Simulation summary

Crystal & Space group & Theory & Result \\
\hline
Ti6ON2 & Pnnm & r2SCAN & cell volume 220.0 Å³; number of formula units Z 2 \\
MoSTe & R3m & LDA & cell volume (hexagonal axes, 9 atoms) 179.2 Å³ \\
SrAu2SnS4 & C222_1 & r2SCAN & cell volume 789.1 Å³; number of formula units Z 4 \\
In2Sn2O7 & C2/m & HSE06 & cell volume 328.3 Å³; number of atoms in the cell 22 \\
Zr4ReO3(PO4)(P2O7)3 & P1 & r2SCAN & cell volume (Z = 1) 601.2 Å³ \\
TiZn2Ir & P4/mmm & PBEsol & cell volume 56.48 Å³; number of atoms in the cell 4 \\
GePH4Cl3 & R3m & r²SCAN+rVV10 & cell volume (hexagonal axes, Z = 3) 487.1 Å³; volume per atom 18.04 Å³ \\
Mg2ZnO3 & P3m1 & PBEsol & cell volume 142.3 Å³; number of atoms in the cell 12 \\
Pb4SSeTe2 & Pmm2 & PET-MAD-S 1.6 (machine-learned potential) & cell volume (8 atoms) 253.5 Å³; volume per atom 31.69 Å³ \\
Cd2ZnTe3 & Cc & Stillinger-Weber (force field) & cell volume 768.2 Å³; number of atoms in the cell 24 \\
Te6BrCl2 & Cm & r²SCAN+rVV10 & cell volume (Z = 4) 1165 Å³ \\
MnBe3 & P4/mmm & r2SCAN & cell volume 34.76 Å³; number of atoms in the cell 4 \\